Simulation summary

compound, space group, theory, unit cell volume (5 atoms) [Å³]
HgNNi3, #221, r2SCAN, 56.70